First-principles data

We ran r2SCAN+rVV10 on In5Sn2Bi5 in C2/m and found that its resistivity times mean free path along worst axis is 15.4 ×10⁻¹⁶ Ω m².
When ThCs₂Te₃ in C2/m is calculated with r2SCAN+rVV10 shifted to the HSE06 gap, the refractive index at 589 nm (perpendicular to the ab plane) is 2.52, the refractive index at 589 nm (along b) is 2.64 and the refractive index at 589 nm (along a) is 2.65.
When a Se-site vacancy (V_Se) in GeAs₄Se₇ in P3̄m1 (Wyckoff 2d, x = 1/3, y = 2/3, z = 0.65, chemical potentials most favourable to this defect) is calculated with r2SCAN+rVV10 with HSE06 band edges (remark: further charges may be stable), the formation energy with Fermi level in mid gap is 0.30 eV.
When CdYCsI₆ in P312 is calculated with optB86b-vdW (remark: doubtful: it relaxed to a cell whose proportions differ from the given one's by over 8%), the volume is 47.4 Å³ per atom.
We ran r²SCAN on YBaGe₂ in Pmmn and found that its magnetic moment is 0.00 μB per atom.
When Ru₃Si in P4/mmm is calculated with r²SCAN, the mean Bader basin volume (Ru) is 14.4 Å³ and the mean Bader basin volume (Si) is 8.7 Å³.
We ran r²SCAN on Li₂Na₂P₂S₆ in C2/m and found that its nearest neighbours (P–S) is 2.02 Å, its nearest neighbours (Li–S) is 2.57 Å and its nearest neighbours (Na–S) is 2.85 Å.
When AlBiTeCl₄ in I4̄ is calculated with r2SCAN and r2SCAN+rVV10 (remark: signs depend on the cell's orientation), the ions' part of the Pockels coefficient (r13) is 3.76 pm/V, the ions' part of the Pockels coefficient (r51) is 2.80 pm/V, the ions' part of the Pockels coefficient (r41) is -1.77 pm/V and the ions' part of the Pockels coefficient (r63) is 1.12 pm/V.